## POI$_{3}$ in Pnma, no. 62
PBE+D3 results
total magnetic moment: 0.00 μB per formula unit

## AgBe2AlTe4 in I-42m
hybrid DFT (HSE06) results
magnetic moment: 0.00 μB/formula unit

## Ba$_{3}$SrRu$_{2}$O$_{9}$ in C2/c, no. 15
DFT (r2SCAN) results
total magnetic moment: 0.00 μB per formula unit

## Ba$_{3}$Pt$_{2}$Bi$_{7}$ in P2/m, no. 10
r²SCAN+rVV10 results
total spin moment: 0.00 μB/formula unit

## Cs$_{2}$Te (dicesium telluride) in Fm$\bar{3}$m, no. 225
r²SCAN+rVV10 results
net moment per formula unit: 0.00 μB

## Ba$_{2}$ScAg$_{3}$Bi$_{4}$ in P$\bar{4}$m2, no. 115
r²SCAN+rVV10 results
net moment: 0.49 μB/formula unit

## Ti6Ir5Ga in C2/m
DFT (r2SCAN) results
net magnetic moment per f.u.: 0.00 μ_B

## MgMnB$_{4}$ in Cmmm, no. 65
DFT (PBE) results
total spin moment per formula unit: 0.00 μB